{"formula": "LaIr2Ga2", "sg": "P4/nmm", "xc": "PET-OMAD-S (machine-learned potential)", "volume of the conventional unit cell (Z = 2) [Å³]": 185.5}
{"formula": "TiN2O6F2", "sg": "P-3m1", "xc": "HSE06+D3", "volume of the conventional unit cell (Z = 1) [Å³]": 121.4}
{"formula": "Al2SeS", "sg": "P-6m2", "xc": "PBE+D3", "volume of the conventional unit cell (8 atoms) [Å³]": 186.7}
{"formula": "Ag3NSeO3", "sg": "R3c", "xc": "HSE06", "volume of the conventional unit cell (hexagonal axes) [Å³]": 754.1, "number of atoms in the cell": 48}
{"formula": "ZrTiGe2Si2", "sg": "C2", "xc": "PBEsol", "volume of the conventional unit cell [Å³]": 190.0, "number of formula units Z": 2}
{"formula": "zircon-type scandium arsenate", "xc": "PBE", "volume of the conventional unit cell [Å³]": 287.4, "number of formula units Z": 4}
{"formula": "VMnFe4", "sg": "P-6m2", "xc": "PBEsol", "remark": "doubtful", "volume of the conventional unit cell [Å³]": 136.5, "number of atoms in the cell": 12}
{"formula": "CoAl2", "sg": "P-3m1", "xc": "EAM (force field)", "remark": "doubtful: it relaxed to a cell whose proportions differ from the given one's by over 8%", "volume of the conventional unit cell [Å³]": 43.87, "number of atoms in the cell": 3, "volume per atom [Å³]": 14.62}
{"formula": "TaMo3Ni2", "sg": "Fmm2", "xc": "r²SCAN", "volume of the conventional unit cell [Å³]": 343.3, "number of formula units Z": 4}
{"formula": "ZnTe", "sg": "F-43m", "xc": "PBEsol", "volume of the conventional unit cell [Å³]": 223.4, "number of formula units Z": 4}
{"formula": "palladium (Pd)", "sg": "Fm-3m", "xc": "optB88-vdW", "volume of the conventional unit cell [Å³]": 61.41, "number of atoms in the cell": 4, "volume per atom [Å³]": 15.35}
{"formula": "La3GeTe2", "sg": "P-3m1", "xc": "AM05", "volume of the conventional unit cell (Z = 1) [Å³]": 191.5}
{"formula": "MnInGaO4", "sg": "R3m", "xc": "r²SCAN+U", "volume of the conventional unit cell (hexagonal axes) [Å³]": 253.5, "number of formula units Z": 3, "volume per atom [Å³]": 12.07}
{"formula": "CoNiSi2Sb2", "sg": "R3m", "xc": "MACE-MPA-0 (machine-learned potential)", "volume of the conventional unit cell (hexagonal axes, 18 atoms) [Å³]": 304.7}
{"formula": "AgScSe2", "sg": "R-3m", "xc": "r²SCAN", "volume of the conventional unit cell (hexagonal axes) [Å³]": 316.7, "number of formula units Z": 3}
{"formula": "CsLiF2", "sg": "Cmcm", "xc": "r²SCAN", "volume of the conventional unit cell [Å³]": 278.2, "number of formula units Z": 4}
{"formula": "Sr3Al2As4", "sg": "C2/c", "xc": "r²SCAN+rVV10", "volume of the conventional unit cell [Å³]": 958.3, "number of atoms in the cell": 36, "volume per atom [Å³]": 26.62}
{"formula": "half-Heusler LaPdBi", "xc": "r²SCAN", "volume of the conventional unit cell (Z = 4) [Å³]": 332.0, "volume per atom [Å³]": 27.67}
{"formula": "PdGeS3", "sg": "C2/m", "xc": "r²SCAN+rVV10", "volume of the conventional unit cell [Å³]": 428.0, "number of formula units Z": 4}
{"formula": "AlPS4", "sg": "I222", "xc": "PET-OMat-S+D3(BJ) (machine-learned potential)", "volume of the conventional unit cell (12 atoms) [Å³]": 282.7}
{"formula": "C54 titanium disilicide", "sg": "Fddd", "xc": "WC", "volume of the conventional unit cell (Z = 8) [Å³]": 334.1, "volume per atom [Å³]": 13.92}
{"formula": "LaGaGe", "sg": "P3m1", "xc": "r²SCAN", "volume of the conventional unit cell (Z = 1) [Å³]": 71.22}
{"formula": "SrCaMn2O4", "sg": "R-3m", "xc": "r²SCAN+U", "volume of the conventional unit cell (hexagonal axes) [Å³]": 312.7, "number of formula units Z": 3, "volume per atom [Å³]": 13.03}
{"formula": "Ti2NbMg", "sg": "P4/mmm", "xc": "r²SCAN", "volume of the conventional unit cell [Å³]": 74.49, "number of atoms in the cell": 4}